First-principles data

ErScO2 (R-3m) by SevenNet-l3i5 (machine-learned potential) → shear modulus (Hill average) 41.73 GPa, Young's modulus (Hill average) 108.5 GPa, elastic constant C11 166.6 GPa, elastic constant C12 66.21 GPa, elastic constant C13 58.06 GPa, elastic constant C33 127.6 GPa
La2PSe (Pmmn) by r2SCAN+rVV10 → states at the Fermi level per eV per atom of its element (La 5d) 0.50, states at the Fermi level per eV per atom of its element (La 4f) 0.088, states at the Fermi level per eV per atom of its element (P 3p) 0.060, states at the Fermi level per eV per atom of its element (Se 4p) 0.046
In16O23(O2) (P1), non-spin-polarized by r2SCAN → formation energy -1.77 eV/atom
La5Ni5Cu2 (C2/m) by r2SCAN → unscreened plasma energy of free electrons 2.70 eV, least unscreened plasma energy over polarisations 2.19 eV, lowest plasmon 11.37 eV, plasmonic quality −ε1/ε2 at 633 nm 0.12, sunlight absorbed by an opaque piece 40 %, daylight through a 10 nm film 22 %
Ag3VSeS3 (R3m) by r2SCAN+rVV10 shifted to the HSE06 gap → refractive index at long wavelengths 2.48, electronic permittivity 6.16, refractive index at 589 nm 3.06, birefringence at long wavelengths 0.009, birefringence at 589 nm 0.048, onset of direct absorption at 1 per μm 2.10 eV
TiNbRu3Ga (Amm2) by HSE06 → volume 14.4 Å³/atom
CaNi2In (Pmma) by r2SCAN → plasma frequency 4.18 eV, rms Fermi velocity 4.18 ×10⁵ m/s, resistivity times mean free path 12.8 ×10⁻¹⁶ Ω m², lowest plasma frequency 3.75 eV, highest plasma frequency 4.70 eV, resistivity times mean free path along best axis 10.4 ×10⁻¹⁶ Ω m²
Pt2AlSi (P4mm) by r2SCAN → plasma frequency 5.50 eV, rms Fermi velocity 7.21 ×10⁵ m/s, resistivity times mean free path 13.5 ×10⁻¹⁶ Ω m², lowest plasma frequency 5.17 eV, highest plasma frequency 5.65 eV, resistivity times mean free path along best axis 12.8 ×10⁻¹⁶ Ω m²